Nb2Cr3N5 (P-6m2); PBEsol+DMFT; linear specific heat coefficient γ: 29.77 mJ/(mol K²)
Bi3Pd2Ca3 (Cmcm); r2SCAN+rVV10; energy above hull (E_hull): 24 meV per atom; E_coh per atom: 3.72 eV/atom; electronic DOS g(E_F): 0.31 per eV per atom; unenhanced Sommerfeld coefficient γ: 5.84 mJ/(mol K²); calculated density: 7.68 g/cc; formation energy E_f calculated with spin–orbit coupling (SOC): -0.805 eV/atom
FeNd3O6 (Cmc21); harmonic phonons in HSE06 (as a correction to r2SCAN's, with PBEsol+U's Born charges); HSE06 vibrational entropy S_vib at 298 K: 222 J/(mol K); HSE06 harmonic constant-volume heat capacity C_V at 298 K: 203 J/(mol K); upper edge divided by lower edge of the lowest-frequency gap in the HSE06 phonon spectrum (set to 1 without a gap): 1.04; highest Γ-point phonon frequency without LO-TO splitting (HSE06): 662 1/cm; wavenumber of the largest imaginary mode at the HSE06 level (written as negative, 0 if absent): 0 1/cm; wavenumber of the lowest-lying q = 0 optical phonon at the HSE06 level (negative for an unstable mode): 73 1/cm
ReMo3Si8 (C2/m); PET-MAD corrected by r2SCAN, by thermodynamic integration; T_m (DFT-corrected potential): 2038 K; enthalpy of fusion from a DFT-corrected potential: 568 kJ/mol; relative volume change upon melting from a DFT-corrected interatomic potential: 15.4 %
TaCrNi14 (P4/mmm); r²SCAN; energy above hull (E_hull): 38 meV per atom; E_coh per atom: 4.83 eV/atom; electronic DOS g(E_F): 1.20 per eV per atom; unenhanced Sommerfeld coefficient γ: 45.1 mJ/(mol K²); calculated density: 9.92 g/cc; formation energy E_f calculated with spin–orbit coupling (SOC): -0.049 eV/atom
Zn2Pt2La3Si4 (Immm); r²SCAN; energy above hull (E_hull): 10 meV per atom; E_coh per atom: 5.03 eV/atom; electronic DOS g(E_F): 0.38 per eV per atom; unenhanced Sommerfeld coefficient γ: 9.9 mJ/(mol K²); calculated density: 7.70 g/cc; formation energy E_f calculated with spin–orbit coupling (SOC): -0.959 eV/atom
MoHfB4 (P6/mmm); PBEsol+DMFT; linear specific heat coefficient γ: 5.730 mJ/(mol K²)
MnBi3Se6 (P21/m); r2SCAN+rVV10; energy above hull (E_hull): 64 meV per atom; E_coh per atom: 3.19 eV/atom; electronic DOS g(E_F): 0.33 per eV per atom; unenhanced Sommerfeld coefficient γ: 7.7 mJ/(mol K²); calculated density: 7.03 g/cc; formation energy E_f calculated with spin–orbit coupling (SOC): -0.387 eV/atom
Ir2ZrMg (P4/mmm); r²SCAN; energy above hull (E_hull): 38 meV per atom; E_coh per atom: 6.21 eV/atom; electronic DOS g(E_F): 0.17 per eV per atom; unenhanced Sommerfeld coefficient γ: 1.60 mJ/(mol K²); calculated density: 12.78 g/cc; formation energy E_f calculated with spin–orbit coupling (SOC): -0.779 eV/atom
AlGaNi2CoFeTi2 (Pmm2); PBEsol+DMFT; linear specific heat coefficient γ: 24.720 mJ/(mol K²)
BaAu2Ga6 (P4/mmm); r²SCAN; energy above hull (E_hull): 117 meV per atom; E_coh per atom: 3.18 eV/atom; electronic DOS g(E_F): 0.30 per eV per atom; unenhanced Sommerfeld coefficient γ: 6.30 mJ/(mol K²); calculated density: 8.43 g/cc; formation energy E_f calculated with spin–orbit coupling (SOC): -0.310 eV/atom
4H-Au (P63/mmc); r²SCAN; energy above hull (E_hull): 0.0 meV per atom; E_coh per atom: 3.42 eV/atom; electronic DOS g(E_F): 0.27 per eV per atom; unenhanced Sommerfeld coefficient γ: 0.64 mJ/(mol K²); calculated density: 18.63 g/cc [measured: Au (Fm-3m): cohesive energy 3.81 eV per atom (0 K), Sommerfeld coefficient 0.729 mJ/(mol K²) (low-temperature specific heat); Au (fc cubic, Fm-3m): density 19.3 g/cm³ (293 K)]